First-principles data

orthorhombic AuSn [Pnma] by GGA-PBEsol → unit cell volume (Z = 4) 170.8 Å³
monoclinic Ca3CeNp2N6 [C2/m] by r²SCAN → unit cell volume (24 atoms) 370.6 Å³
(H3O)PbFe5(HSO4)6(SO4)6 [P1] by r²SCAN+U → unit cell volume 947.0 Å³, number of atoms in the cell 76
rhombohedral CdZnSe2 [R3m] by vdW-DF2 → unit cell volume (hexagonal axes) 338.7 Å³, number of formula units Z 3
MoSSe [P63mc] by PBE+D3(BJ) → unit cell volume (Z = 2) 110.3 Å³
monoclinic Hg2Zn2TeS3 [Cm] by optPBE-vdW → unit cell volume 414.9 Å³, number of formula units Z 2
C15 HfCo2 [Fd-3m] by BEEF-vdW → unit cell volume (Z = 8) 331.7 Å³, volume per atom 13.82 Å³
FeNiAs8 [C2/c] by GGA-PBE → unit cell volume 764.8 Å³, number of formula units Z 4, volume per atom 19.12 Å³
rhombohedral NaLuPo2 [R-3m] by HSE06 → unit cell volume (hexagonal axes) 398.9 Å³, number of atoms in the cell 12
tetragonal HfTaC2 [P4/mmm] by r²SCAN → unit cell volume (Z = 1) 46.86 Å³, volume per atom 11.71 Å³
PbSn2S3 [P-3m1] by GGA-PBEsol → unit cell volume (6 atoms) 145.4 Å³
orthorhombic SrAl2O4 [Pnma] by HSE06 → unit cell volume 282.8 Å³, number of atoms in the cell 28
cubic RbF [Fm-3m] by LDA → unit cell volume (8 atoms) 163.4 Å³, volume per atom 20.43 Å³
Sr2TiSnO6 [P4/mcc] by optB88-vdW → unit cell volume (Z = 2) 256.8 Å³, volume per atom 12.84 Å³
monoclinic Y3Sc3P2As3Sb [Cm] by HSE12s → unit cell volume 546.9 Å³, number of formula units Z 2
tetragonal YZr4TiGe4 [P4/m] by GGA-PBEsol → unit cell volume 190.5 Å³, number of atoms in the cell 10, volume per atom 19.05 Å³
tetragonal Li4BaN2 [I41/amd] by GGA-PBEsol → unit cell volume (28 atoms) 407.4 Å³
cubic TaCu3 [Fm-3m] by LDA → unit cell volume 200.4 Å³, number of formula units Z 4
CsRbPt [Pnma] by r²SCAN → unit cell volume 455.0 Å³, number of formula units Z 4, volume per atom 37.92 Å³
monoclinic La2Pd4Pt2Si [C2/m] by r²SCAN → unit cell volume (Z = 2) 337.6 Å³, volume per atom 18.76 Å³
scheelite-type SrMoO4 [I41/a] by r²SCAN → unit cell volume (Z = 4) 350.9 Å³, volume per atom 14.62 Å³
monoclinic LiAg2F6 [Pc] by r²SCAN → unit cell volume (Z = 2) 236.2 Å³, volume per atom 13.12 Å³
InAlGaN3 [Cm] by PET-OMat-S+D3(BJ) (machine-learned potential) → unit cell volume (24 atoms) 298.0 Å³
monoclinic YIrB [P21/c] by r²SCAN → unit cell volume (12 atoms) 208.0 Å³, volume per atom 17.33 Å³
tetragonal PbZn4S5 [I4/mmm] by r²SCAN → unit cell volume (Z = 2) 372.3 Å³, volume per atom 18.62 Å³
hexagonal NbSeTe [P63mc] by rev-vdW-DF2 → unit cell volume (6 atoms) 147.0 Å³
monoclinic LaOsSn [C2/m] by r²SCAN → unit cell volume (12 atoms) 295.8 Å³, volume per atom 24.65 Å³
monoclinic Ta2NbSe4 [Pm] by optPBE-vdW → unit cell volume 311.5 Å³, number of atoms in the cell 14, volume per atom 22.25 Å³
monoclinic FeCo3Pt [P21/m] by EAM (force field) → unit cell volume 117.2 Å³, number of formula units Z 2
Sn2P [I41/amd] by GGA-PBEsol → unit cell volume (Z = 4) 274.2 Å³
orthorhombic Ag2ClF [Cmce] by r²SCAN → unit cell volume (32 atoms) 636.8 Å³
rhombohedral AgSbSeS [R3m] by HSE06 → unit cell volume (hexagonal axes) 271.0 Å³, number of atoms in the cell 12